Calculated properties

formula, symmetry, functional, energy above the hull (EAH) [meV atom⁻¹], cohesive energy (E_coh) [eV per atom], density of states at the Fermi energy [per eV per atom], γ_band [mJ/(mol K²)], ρ_calc [g/cm³]
Y3Sc4, C2/m, DFT (r2SCAN), 104, 3.96, 1.07, 17.64, 3.69